First-principles data

When the beryllium molybdenum oxide BeMoO4 [I-4, no. 82] is calculated with DFT-PBEsol, the lowest zone-center optical phonon frequency (negative if imaginary) is 20.81 cm-1.

When the (001) surface of tetragonal BiOCl is calculated with HSE06, with the vacuum from r2SCAN+rVV10, the surface HSE06 ionization potential is 8.05 eV and the EA (HSE06, most stable surface) is 4.44 eV.

When Gd2Pt12B5 [P1] is calculated with DFT-r2SCAN, the atomic volume is 14.7 A^3/atom.

We ran DFT-r2SCAN on NaBa2O4B [C2/c, no. 15] and found that its heat of formation is -2.69 eV atom⁻¹.